Formula & Space group & Theory & Density of states at the Fermi energy [per eV per atom] \\
\hline
Ti9In3O2 & C2 & r²SCAN & 0.51 \\
tetragonal MgCuAgAu & P4/nmm & r²SCAN & 0.27 \\
rhombohedral Ba3Pd7Ga2 & R-3m & r²SCAN & 0.32 \\
tetragonal Y2HfPt9 & P4/mmm & r²SCAN & 0.52 \\
triclinic Gd3Os2O10 & P-1 & r²SCAN & 0.20 \\
La6CoRu & R-3 & r²SCAN & 0.89 \\
orthorhombic Au8Ga3 & Cmmm & r²SCAN & 0.31 \\
tetragonal Zr2AgGe2 & P4/mbm & r²SCAN & 0.30 \\
La2MnRh3As4 & P-4m2 & r²SCAN & 0.43 \\
orthorhombic Ti2Pd8P & Immm & r²SCAN & 0.31 \\
tetragonal AgZn2MnS4 & I-42m & r²SCAN & 0.36 \\
Pd3AuAs8 & R-3 & r²SCAN & 0.32 \\